Simulation summary

* La3YO6 (Ia-3): r2SCAN meta-GGA (remark: without LO-TO splitting) highest phonon wavenumber at q = 0 (without LO–TO splitting) 532 1/cm
* C4H8ClLiO2 (P212121): r²SCAN+rVV10 (remark: without LO-TO splitting) highest phonon wavenumber at q = 0 (without LO–TO splitting) 3117 1/cm